[r²SCAN with spin–orbit coupling] AlNiCoZr (F-43m): orbital magnetic moment of zirconium with spins along the a axis = -0.005 μB, orbital magnetic moment of cobalt with spins along the a axis = 0.044 μB, orbital magnetic moment of nickel with spins along the a axis = 0.033 μB